r²SCAN predicts that Zr3Ti on amorphous SiO2 (remark: a learned potential made the glass) has an EWF of 3.54 eV, a Φm,vac (separated metal slab) of 3.41 eV and an unrelaxed work of separation of 2.91 J m-2.
r²SCAN gives a film of crystalline Hf3Al on a-ZrO2, with 4.5 O/nm² at the interface (remark: a learned potential made the glass; this method failed its lab check) an EWF of 3.698 eV.
r²SCAN predicts that a film of largely disordered Al3Ni on a-ZrO2, with 7 O/nm² at the interface (remark: a learned potential made the glass; this method failed its lab check) has an EWF of 3.670 eV.
r²SCAN gives a film of Au3Co on a-SiO2 (remark: a learned potential made the glass) an EWF of 4.85 eV, a Φm,vac (separated metal slab) of 5.11 eV and an unrelaxed work of separation of 0.078 J m-2.
r²SCAN predicts that a film of crystalline TiZrC2 on a-ZrO2 (remark: a learned potential made the glass; this method failed its lab check) has an EWF of 4.570 eV.
r²SCAN gives a film of crystalline WZr on a-ZrO2, with 4.5 O/nm² at the interface (remark: a learned potential made the glass; this method failed its lab check) an EWF of 3.932 eV.
r²SCAN gives largely disordered CaHf on amorphous Al2O3 with 4.5 O/nm² between them (remark: a learned potential made the glass; this method failed its lab check) an EWF of 3.294 eV.
r²SCAN gives a film of largely disordered Al on a-HfO2, with 7 O/nm² at the interface (remark: a learned potential made the glass; this method failed its lab check) an EWF of 3.437 eV.
r²SCAN gives a film of Sn3Pt on a-Al2O3 (remark: a learned potential made the glass; this method failed a lab check: effective work function on HfO₂) an EWF of 4.300 eV.
r²SCAN predicts that AuRe on amorphous ZrO2 (remark: a learned potential made the glass; this method failed a lab check: effective work function on HfO₂) has an EWF of 4.487 eV.
r²SCAN predicts that IrRu on amorphous ZrO2 (remark: a learned potential made the glass; this method failed a lab check: effective work function on HfO₂) has an EWF of 4.679 eV.
r²SCAN predicts that Ca3Pt on amorphous HfO2 (remark: a learned potential made the glass; this method failed a lab check: effective work function on HfO₂) has an EWF of 3.298 eV.